First-principles data

monoclinic HfMoW₂O₁₀ (space group Cm) was studied in PBEsol+DMFT, where its maximum PM-phase persistent d-shell moment equals 0.939 μ_B and its highest instantaneous on-site magnetic moment of the d electrons equals 1.722 μ_B. rhombohedral Tl₂AgSn₃S₈ (space group R3m) was studied in HSE06, where its calculated energy gap for one spin direction equals 1.38 eV. CsGaTe2 (space group P42/m) was studied in LDA, where its calculated lowest direct band-gap energy E_dir equals 1.298 eV. hexagonal Zr₃Rh₂IrGa₃ (space group P6̄2m) was studied in r2SCAN, where its density of states at the Fermi energy including spin-orbit interaction equals 0.52 per eV per atom.